compound & symmetry & theory & result \\
\hline
HfPt$_2$Cu intermetallic & I4/mmm & DFT (r2SCAN) & cell volume 123.6 Å³; number of atoms in the cell 8 \\
AsOF & P3$_1$ & DFT (r2SCAN) & cell volume V 187.6 Å³; number of formula units Z 3 \\
Ge$_8$SnSi & Cm & PET-MAD-S 1.6 (machine-learned potential) & unit-cell volume (20 atoms) 475.5 Å³ \\
NaCl-type thorium monoarsenide & - & SCAN & unit-cell volume (8 atoms) 215.0 Å³ \\
beryllium telluride (BeTe) & P6$_3$mc & DFT (r2SCAN) & conventional cell volume 181.0 Å³; number of atoms in the cell 8 \\
yttrium nickel antimonide (Y$_3$Ni$_3$Sb$_4$) & I$\bar{4}$3d & DFT (r2SCAN) & volume of the unit cell 850.0 Å³; number of formula units Z 4 \\
strontium platinum oxide (Sr$_3$PtO$_4$) & I4/mmm & DFT (PBEsol) & volume of the conventional unit cell (Z = 2) 245.1 Å³; volume per atom 15.32 Å³ \\
MnPd$_2$PtNi$_4$ intermetallic & P4/mmm & DFT-LDA & volume of the unit cell (Z = 1) 95.78 Å³ \\
1T-niobium(IV) selenide & - & r2SCAN+rVV10 & volume of the conventional unit cell (3 atoms) 66.27 Å³; volume per atom 22.09 Å³ \\
ZrSiS$_4$ & R$\bar{3}$m & DFT (r2SCAN) & unit cell volume (hexagonal axes, Z = 3) 319.9 Å³ \\
NiIrSi2 & Pmn21 & DFT (r2SCAN) & unit cell volume (Z = 2) 106.2 Å³; volume per atom 13.28 Å³ \\
FeCo$_4$Pt intermetallic & P$\bar{6}$ & DFT (r2SCAN) & cell volume 70.92 Å³; number of formula units Z 1 \\
Zr$_3$Rh$_2$PdAl$_3$ intermetallic & P$\bar{6}$2m & SevenNet-l3i5 (machine-learned potential) & volume of the conventional unit cell (9 atoms) 158.5 Å³; volume per atom 17.61 Å³ \\
Zr2Mo & Fmmm & DFT (PBE) & volume of the conventional unit cell (Z = 4) 244.3 Å³ \\
ThCu2AsN & Cmcm & DFT (r2SCAN) & volume of the unit cell 302.4 Å³; number of formula units Z 4 \\
barium lanthanum zinc silicide (BaLaZn$_2$Si$_2$) & P$\bar{3}$m1 & r2SCAN+SOC & conventional cell volume (6 atoms) 147.6 Å³ \\
FeRuIr4 & P2/m & DFT (PBEsol) & unit cell volume 80.89 Å³; number of formula units Z 1 \\
rubidium cesium niobium selenide (Rb$_2$CsNbSe$_4$) & I$\bar{4}$2m & DFT (PBEsol) & cell volume (16 atoms) 722.1 Å³ \\
cesium strontium trifluoride (CsSrF$_3$) & Pm$\bar{3}$m & PET-OMat-S (machine-learned potential) & unit cell volume 112.7 Å³; number of formula units Z 1 \\
silver sodium chloride (AgNa$_4$Cl$_5$) & Immm & hybrid DFT (HSE06) & conventional cell volume (20 atoms) 449.0 Å³ \\
indium niobium sulfide (In$_2$NbS$_2$) & R3m & r2SCAN+rVV10 & volume of the unit cell (hexagonal axes, Z = 3) 327.4 Å³ \\
PbGeO4 & P-421m & BLYP & cell volume (12 atoms) 151.5 Å³ \\
Ti$_4$RhAu$_7$ intermetallic & C2/m & PET-OMat-S (machine-learned potential) & volume of the conventional unit cell (Z = 2) 407.5 Å³ \\
ErV$_6$Sn$_6$ intermetallic & P6/mmm & DFT (r2SCAN) & unit cell volume (13 atoms) 238.3 Å³; volume per atom 18.33 Å³ \\
rubidium potassium sodium antimonide (RbKNaSb) & F$\bar{4}$3m & PBE0 & unit cell volume (16 atoms) 556.1 Å³; volume per atom 34.76 Å³ \\
chromium iron zinc nitride (CrFe$_2$ZnN) & P4/mmm & DFT (PBEsol) & unit cell volume 51.58 Å³; number of formula units Z 1 \\
Sn$_5$S$_3$Se$_2$ & Immm & PET-MAD-S 1.6 (machine-learned potential) & cell volume V 516.3 Å³; number of formula units Z 2 \\
silver tetrachlorogallate (AgGaCl$_4$) & P$\bar{4}$2c & DFT (r2SCAN) & volume of the conventional unit cell (Z = 2) 359.3 Å³; volume per atom 29.94 Å³ \\
potassium thallium lead bromide (KTlPb$_2$Br$_6$) & R3 & DFT-LDA & unit cell volume (hexagonal axes, Z = 3) 1055 Å³ \\
Cd4Al3GaBi4Te4 & R3m & DFT (r2SCAN) & unit cell volume (hexagonal axes) 1611 Å³; number of atoms in the cell 48; volume per atom 33.56 Å³ \\
orthorhombic tridymite (SiO2) & C2221 & MACE-MPA-0+D3(BJ) (machine-learned potential) & conventional cell volume 354.5 Å³; number of atoms in the cell 24 \\
BaBe$_{13}$ intermetallic & P4/mbm & DFT (r2SCAN) & volume of the unit cell 318.4 Å³; number of atoms in the cell 28; volume per atom 11.37 Å³ \\